Calculations on BaTaO₃ (Pm-3m, no. 221) with r2SCAN+rVV10 yield an elastic shear modulus of 103 GPa and a Young modulus of 264 GPa.